Crystal, Space group, Method, Result
RaCdOTe, P63mc, r²SCAN+rVV10 shifted to the HSE06 gap, calculated offset of the absorption onset above the band gap 0.03 eV; direct absorption onset at α = 10 μm⁻¹ 3.17 eV; α_dir(589 nm) 0.00 per μm; limiting efficiency of a 0.5-micrometre-thick solar cell based on the direct absorption spectrum 13.4 %
KBr7, Cmcm, r²SCAN+rVV10 shifted to the HSE06 gap, calculated offset of the absorption onset above the band gap 0.02 eV; direct absorption onset at α = 10 μm⁻¹ 2.76 eV; α_dir(589 nm) 0.00 per μm; limiting efficiency of a 0.5-micrometre-thick solar cell based on the direct absorption spectrum 17.1 %
Tl4Sn5S12, P-1, r²SCAN+rVV10 shifted to the HSE06 gap, calculated offset of the absorption onset above the band gap 0.30 eV; direct absorption onset at α = 10 μm⁻¹ 2.91 eV; α_dir(589 nm) 0.00 per μm; limiting efficiency of a 0.5-micrometre-thick solar cell based on the direct absorption spectrum 13.4 %
Zn3FeCr8S16, R3m, r²SCAN shifted to the HSE06 gap, calculated offset of the absorption onset above the band gap 0.13 eV; direct absorption onset at α = 10 μm⁻¹ 2.19 eV; α_dir(589 nm) 4.7 per μm; limiting efficiency of a 0.5-micrometre-thick solar cell based on the direct absorption spectrum 19.3 %
La2N2Te, C2/c, r²SCAN shifted to the HSE06 gap, calculated offset of the absorption onset above the band gap 0.31 eV; direct absorption onset at α = 10 μm⁻¹ 2.62 eV; α_dir(589 nm) 2.6 per μm; limiting efficiency of a 0.5-micrometre-thick solar cell based on the direct absorption spectrum 23.3 %
LiMgHgF6, C2/c, r²SCAN shifted to the HSE06 gap, calculated offset of the absorption onset above the band gap 0.01 eV; direct absorption onset at α = 10 μm⁻¹ 1.59 eV; α_dir(589 nm) 34 per μm; limiting efficiency of a 0.5-micrometre-thick solar cell based on the direct absorption spectrum 30.5 %
C12H12N2O5S, P-1, r²SCAN+rVV10 shifted to the HSE06 gap, calculated offset of the absorption onset above the band gap 0.07 eV; direct absorption onset at α = 10 μm⁻¹ 2.67 eV; α_dir(589 nm) 0.00 per μm; limiting efficiency of a 0.5-micrometre-thick solar cell based on the direct absorption spectrum 11.1 %
TlIn5S8, Cm, r²SCAN shifted to the HSE06 gap, calculated offset of the absorption onset above the band gap 0.18 eV; direct absorption onset at α = 10 μm⁻¹ 3.18 eV; α_dir(589 nm) 0.00 per μm; limiting efficiency of a 0.5-micrometre-thick solar cell based on the direct absorption spectrum 7.9 %
2H-tungsten disulphide, P63/mmc, r²SCAN+rVV10 shifted to the HSE06 gap, calculated offset of the absorption onset above the band gap 0.67 eV; direct absorption onset at α = 10 μm⁻¹ 2.39 eV; α_dir(589 nm) 0.00 per μm; limiting efficiency of a 0.5-micrometre-thick solar cell based on the direct absorption spectrum 11.2 %
NaOsCl6, R-3, r²SCAN+rVV10 shifted to the HSE06 gap, calculated offset of the absorption onset above the band gap 0.11 eV; direct absorption onset at α = 10 μm⁻¹ 2.40 eV; α_dir(589 nm) 0.00 per μm; limiting efficiency of a 0.5-micrometre-thick solar cell based on the direct absorption spectrum 18.3 %
PaS2I, Pmmn, r²SCAN+rVV10 shifted to the HSE06 gap, calculated offset of the absorption onset above the band gap 0.26 eV; direct absorption onset at α = 10 μm⁻¹ 2.28 eV; α_dir(589 nm) 5.7 per μm; limiting efficiency of a 0.5-micrometre-thick solar cell based on the direct absorption spectrum 21.7 %
Cs2Ag2TiSe4, C222, r²SCAN+rVV10 shifted to the HSE06 gap, calculated offset of the absorption onset above the band gap 0.59 eV; direct absorption onset at α = 10 μm⁻¹ 3.02 eV; α_dir(589 nm) 0.00 per μm; limiting efficiency of a 0.5-micrometre-thick solar cell based on the direct absorption spectrum 6.5 %
RaGdAgSe3, Cmcm, r²SCAN+rVV10 shifted to the HSE06 gap, calculated offset of the absorption onset above the band gap 0.50 eV; direct absorption onset at α = 10 μm⁻¹ 3.23 eV; α_dir(589 nm) 0.00 per μm; limiting efficiency of a 0.5-micrometre-thick solar cell based on the direct absorption spectrum 8.0 %
SrBeAsF, P4/nmm, r²SCAN shifted to the HSE06 gap, calculated offset of the absorption onset above the band gap 0.89 eV; direct absorption onset at α = 10 μm⁻¹ 3.13 eV; α_dir(589 nm) 0.10 per μm; limiting efficiency of a 0.5-micrometre-thick solar cell based on the direct absorption spectrum 7.5 %
C28H34N4O4, P-1, r²SCAN+rVV10 shifted to the HSE06 gap, calculated offset of the absorption onset above the band gap 0.05 eV; direct absorption onset at α = 10 μm⁻¹ 3.39 eV; α_dir(589 nm) 0.00 per μm
SrSnSe2, P21/c, r²SCAN+rVV10 shifted to the HSE06 gap, calculated offset of the absorption onset above the band gap 0.11 eV; direct absorption onset at α = 10 μm⁻¹ 1.99 eV; α_dir(589 nm) 12 per μm; limiting efficiency of a 0.5-micrometre-thick solar cell based on the direct absorption spectrum 28.1 %